Zn (0001) bonded to MoN-terminated δ-MoN-structured MoN (11−20) by r2SCAN+rVV10 -> work of separation 2.02 J/m2, W<sub>adh</sub> (upper limit 2 × metal surface energy) 1.15 J/m2, contact angle θ 0 degrees, interfacial distance 2.17 Å
Sn<sub>2</sub>Al<sub>3</sub>CuZr<sub>3</sub> (P-62m) by PET-MAD-S 1.6 (machine-learned potential) -> lowest Γ-point phonon frequency excluding acoustic modes (imaginary reported as negative) 84.37 cm⁻¹
S_Ge or S_Si at the Si<sub>0.5</sub>Ge<sub>0.5</sub>/Si(111) interface, 2D concentration of 1.95×10¹⁴ atoms per cm² by HSE (remark: the alloy is an ordered stand-in) -> relative energy E<sub>rel</sub> on an interior Si lattice site (main interface site taken as zero) 0.08 eV, substitutional impurity energy in the second atomic plane of silicon, referenced to the principal interface site 0.00 eV, site energy when replacing silicon in the interior of Si<sub>0.5</sub>Ge<sub>0.5</sub>, with the main interface site taken as zero 0.17 eV
ordered AlP<sub>0.2</sub>Sb<sub>0.8</sub> (I-4), at 3 GPa by TASK (remark: doubtful) -> average electron effective mass 0.31 mₑ